{"compound": "X2-Lu₂SiO₅", "system": "Lu interstitial, in the growth that favours it most", "method": "r2SCAN with HSE06 band edges", "formation energy in the +3 charge state with the Fermi level at the valence band maximum [eV]": -7.05, "formation energy in the +2 charge state with the Fermi level at the valence band maximum [eV]": -2.44, "formation energy in the +1 charge state with the Fermi level at the valence band maximum [eV]": 2.76, "formation energy in the 0 charge state with the Fermi level at the valence band maximum [eV]": 8.26, "formation energy in the -1 charge state with the Fermi level at the valence band maximum [eV]": 14.14}
{"compound": "antiperovskite Sr₃SnO", "system": "vacancy on the Sn sublattice, in the growth that favours it most", "method": "r2SCAN+rVV10 with HSE06 band edges", "remark": "further charges may be stable", "formation energy in the +3 charge state with the Fermi level at the valence band maximum [eV]": 1.87, "formation energy in the +2 charge state with the Fermi level at the valence band maximum [eV]": 1.21, "formation energy in the +1 charge state with the Fermi level at the valence band maximum [eV]": 1.36, "formation energy in the 0 charge state with the Fermi level at the valence band maximum [eV]": 1.52}